PBEsol+DMFT run on AlNiSc2 (P4/mmm) finished: γel = 6.948 mJ/(mol K²)
r2SCAN run on U2Co6Al19 (C2/m) finished: E_hull = 0.0 meV/atom, cohesive energy Ec = 4.38 eV per atom, DOS at EF = 0.31 per eV per atom, band-structure Sommerfeld coefficient γ_band = 19.4 mJ/(mol K²), mass density = 5.43 g/cm3, ΔEf with SOC = -0.395 eV per atom
r2SCAN run on Sr2Ag2Zn (C2/m) finished: E_hull = 9 meV/atom, cohesive energy Ec = 2.43 eV per atom, DOS at EF = 0.46 per eV per atom, band-structure Sommerfeld coefficient γ_band = 5.35 mJ/(mol K²), mass density = 5.51 g/cm3
PBEsol+DMFT run on NbZrSe2Te2 (P-3m1) finished: γel = 14.094 mJ/(mol K²)
r2SCAN run on ordered LaGe0.5Si1.5 (Fmmm) finished: E_hull = 51 meV/atom, cohesive energy Ec = 4.96 eV per atom, DOS at EF = 0.66 per eV per atom, band-structure Sommerfeld coefficient γ_band = 4.65 mJ/(mol K²), mass density = 5.39 g/cm3
PBEsol+DMFT run on CoIr3Ru(100) surface (C2/m), 9.7 Å slab finished: γel = 28.120 mJ/(mol K²)
PBEsol+DMFT run on CoRuY2(110) surface (Fm-3m), 7.1 Å slab finished: γel = 32.296 mJ/(mol K²)
r2SCAN run on Sc8P3S4 (C2/m) finished: E_hull = 16 meV/atom, cohesive energy Ec = 5.46 eV per atom, DOS at EF = 0.41 per eV per atom, band-structure Sommerfeld coefficient γ_band = 14.7 mJ/(mol K²), mass density = 3.39 g/cm3
PBEsol+DMFT run on AlFe (Imma) finished: γel = 24.10 mJ/(mol K²)
r2SCAN run on MnYGe (P4/nmm) finished: E_hull = 0.0 meV/atom, cohesive energy Ec = 4.46 eV per atom, DOS at EF = 0.25 per eV per atom, band-structure Sommerfeld coefficient γ_band = 1.80 mJ/(mol K²), mass density = 5.98 g/cm3
PET-MAD, harmonic, at constant volume, on a structure that the potential relaxed and DFT didn't run on NbGe3 (P-1) finished: lattice specific heat Cv at 298 K (harmonic phonons, ML potential) = 93.6 J/(mol K)
r2SCAN run on PtRuWV (Pmmm) finished: E_hull = 84 meV/atom, cohesive energy Ec = 6.44 eV per atom, DOS at EF = 0.69 per eV per atom, band-structure Sommerfeld coefficient γ_band = 6.52 mJ/(mol K²), mass density = 15.39 g/cm3, ΔEf with SOC = -0.278 eV per atom